[r²SCAN] RhPdPt14 (#38): m(Rh) = 1.18 Bohr magnetons, m(Pd) = 0.43 Bohr magnetons
[r²SCAN] Sr4IrO6 (#167): m(Ir) = 0.47 Bohr magnetons
[r2SCAN+rVV10] LiUPuSe4 (Imma): m(U) = 2.06 Bohr magnetons, m(Pu) = 4.77 Bohr magnetons
[r²SCAN] HfFe4Pd (#216): m(Hf) = -0.46 Bohr magnetons, m(Fe) = 2.64 Bohr magnetons, m(Pd) = 0.28 Bohr magnetons
[r²SCAN] Hf2Mn3Si (#12): m(Hf) = -0.26 Bohr magnetons
[r²SCAN] WCoNi4 (#12): m(Co) = 1.93 Bohr magnetons
[r2SCAN+U] Y2MoO5 (Pnma): m(Mo) = 1.19 Bohr magnetons
[r²SCAN] RbMnRuAs2 (I-4m2): m(Mn) = 3.24 Bohr magnetons, m(Ru) = -0.28 Bohr magnetons, m(As) = -0.12 Bohr magnetons
[r2SCAN+rVV10] Na2UPuTe4 (P2/m): m(U) = 2.68 Bohr magnetons, m(Pu) = 5.07 Bohr magnetons
[r2SCAN+rVV10] Ca4GaN (#63): m(Ga) = -0.12 Bohr magnetons
[r²SCAN] FeNi14Ge (#38): m(Fe) = 2.96 Bohr magnetons
[r2SCAN+rVV10] Hg3USe2Cl6 (#12): m(U) = 1.87 Bohr magnetons
[r2SCAN+U] AgCoScF6 (P-31c): m(Co) = 2.65 Bohr magnetons
[r²SCAN] Ni2Pt2Cu (Immm): m(Ni) = 0.88 Bohr magnetons, m(Pt) = 0.25 Bohr magnetons
[r²SCAN] BaCuTiS3 (#63): m(Ti) = 0.83 Bohr magnetons
[r²SCAN] Zr3TaFe8 (#160): m(Ta) = -0.73 Bohr magnetons
[r2SCAN+U] MnPo2O6 (P21/c): m(Mn) = 2.59 Bohr magnetons
[r²SCAN] FePd3Au2 (#65): m(Fe) = 3.54 Bohr magnetons
[r²SCAN] Na3Li2IrO6 (C2/m): m(Ir) = 0.80 Bohr magnetons
[r²SCAN] MnFe2 (Cmcm): m(Mn) = 3.61 Bohr magnetons
[r²SCAN] Cr5Os (#123): m(Os) = -0.38 Bohr magnetons
[r²SCAN] Ni4Pt3 (#146): m(Pt) = 0.36 Bohr magnetons
[r2SCAN+rVV10] Ba2Ga (#139): m(Ga) = -0.06 Bohr magnetons
[r²SCAN] Ra2AmNbO6 (#225): m(Am) = 5.27 Bohr magnetons, m(Nb) = 0.04 Bohr magnetons